1. AgCu₂TeO₆ [C2/c]: r2SCAN shifted to the HSE06 gap calculated optical absorption onset relative to Eg 0.04 eV, direct optical absorption onset E_onset at 10 μm⁻¹ 1.88 eV, direct contribution to the absorption coefficient at 589 nm 32 per μm, limiting efficiency of a 0.5-micrometre-thick solar cell based on the direct absorption spectrum 26.5 %
2. CaBiInBr₆ [P3̄1c]: r2SCAN shifted to the HSE06 gap + spin-orbit coupling calculated optical absorption onset relative to Eg 0.03 eV, direct optical absorption onset E_onset at 10 μm⁻¹ 2.37 eV, direct contribution to the absorption coefficient at 589 nm 1.8 per μm, limiting efficiency of a 0.5-micrometre-thick solar cell based on the direct absorption spectrum 20.1 %
3. Sr₄V₄O₁₁ [Pm]: r2SCAN+U shifted to the HSE06 gap calculated optical absorption onset relative to Eg 0.08 eV, direct optical absorption onset E_onset at 10 μm⁻¹ 1.86 eV, direct contribution to the absorption coefficient at 589 nm 30 per μm, limiting efficiency of a 0.5-micrometre-thick solar cell based on the direct absorption spectrum 28.0 %
4. Er₂CF₂ [P3̄m1]: r2SCAN shifted to the HSE06 gap (remark: 4f levels left out) calculated optical absorption onset relative to Eg 0.22 eV, direct optical absorption onset E_onset at 10 μm⁻¹ 2.33 eV, direct contribution to the absorption coefficient at 589 nm 0.00 per μm, limiting efficiency of a 0.5-micrometre-thick solar cell based on the direct absorption spectrum 16.3 %
5. Rb2PtC2 [P-3m1]: r2SCAN shifted to the HSE06 gap + spin-orbit coupling calculated optical absorption onset relative to Eg 0.00 eV, limiting efficiency of a 0.5-micrometre-thick solar cell based on the direct absorption spectrum 32.1 %
6. Ra₃In₂O₆ [I4/mmm]: r2SCAN shifted to the HSE06 gap calculated optical absorption onset relative to Eg 0.65 eV, direct optical absorption onset E_onset at 10 μm⁻¹ 4.05 eV, direct contribution to the absorption coefficient at 589 nm 0.00 per μm, limiting efficiency of a 0.5-micrometre-thick solar cell based on the direct absorption spectrum 8.7 %
7. TlCuZrS₃ [Cmcm]: r2SCAN shifted to the HSE06 gap calculated optical absorption onset relative to Eg 0.18 eV, direct optical absorption onset E_onset at 10 μm⁻¹ 2.66 eV, direct contribution to the absorption coefficient at 589 nm 6.5 per μm, limiting efficiency of a 0.5-micrometre-thick solar cell based on the direct absorption spectrum 25.1 %
8. Ag₂SiSe₃ [P2₁/c]: r2SCAN shifted to the HSE06 gap calculated optical absorption onset relative to Eg 0.37 eV, direct optical absorption onset E_onset at 10 μm⁻¹ 3.08 eV, direct contribution to the absorption coefficient at 589 nm 1.5 per μm, limiting efficiency of a 0.5-micrometre-thick solar cell based on the direct absorption spectrum 17.0 %
9. CuCd2TeO6 [C2/m]: r2SCAN shifted to the HSE06 gap calculated optical absorption onset relative to Eg 0.28 eV, direct optical absorption onset E_onset at 10 μm⁻¹ 2.95 eV, direct contribution to the absorption coefficient at 589 nm 0.00 per μm, limiting efficiency of a 0.5-micrometre-thick solar cell based on the direct absorption spectrum 5.2 %
10. AcPdTeO₆ [P3̄1c]: r2SCAN shifted to the HSE06 gap calculated optical absorption onset relative to Eg 0.08 eV, direct contribution to the absorption coefficient at 589 nm 0.00 per μm, limiting efficiency of a 0.5-micrometre-thick solar cell based on the direct absorption spectrum 13.7 %
11. HoPaSe₄ [C2/m]: r2SCAN+rVV10 shifted to the HSE06 gap (remark: 4f levels left out) calculated optical absorption onset relative to Eg 0.34 eV, direct optical absorption onset E_onset at 10 μm⁻¹ 2.77 eV, direct contribution to the absorption coefficient at 589 nm 0.015 per μm, limiting efficiency of a 0.5-micrometre-thick solar cell based on the direct absorption spectrum 14.9 %
12. CsKAu4P2 [I-4m2]: r2SCAN+rVV10 shifted to the HSE06 gap calculated optical absorption onset relative to Eg 0.01 eV, direct optical absorption onset E_onset at 10 μm⁻¹ 1.67 eV, direct contribution to the absorption coefficient at 589 nm 44 per μm, limiting efficiency of a 0.5-micrometre-thick solar cell based on the direct absorption spectrum 32.5 %
13. YAgTe2 [P3m1]: r2SCAN+rVV10 shifted to the HSE06 gap calculated optical absorption onset relative to Eg 0.71 eV, direct optical absorption onset E_onset at 10 μm⁻¹ 2.54 eV, direct contribution to the absorption coefficient at 589 nm 0.00 per μm, limiting efficiency of a 0.5-micrometre-thick solar cell based on the direct absorption spectrum 9.1 %
14. PuTiCl₆ [C2/m]: r2SCAN+U+rVV10 shifted to the HSE06 gap calculated optical absorption onset relative to Eg 0.21 eV, direct optical absorption onset E_onset at 10 μm⁻¹ 3.59 eV, direct contribution to the absorption coefficient at 589 nm 0.00 per μm, limiting efficiency of a 0.5-micrometre-thick solar cell based on the direct absorption spectrum 6.8 %
15. Sr₂AgBiS₄ [P2/m]: r2SCAN shifted to the HSE06 gap + spin-orbit coupling calculated optical absorption onset relative to Eg 0.29 eV, direct optical absorption onset E_onset at 10 μm⁻¹ 2.64 eV, direct contribution to the absorption coefficient at 589 nm 4.3 per μm, limiting efficiency of a 0.5-micrometre-thick solar cell based on the direct absorption spectrum 24.6 %
16. GaCrSbO₆ [P4₂nm]: r2SCAN+U shifted to the HSE06 gap calculated optical absorption onset relative to Eg 0.17 eV, direct optical absorption onset E_onset at 10 μm⁻¹ 2.80 eV, direct contribution to the absorption coefficient at 589 nm 0.00 per μm, limiting efficiency of a 0.5-micrometre-thick solar cell based on the direct absorption spectrum 14.0 %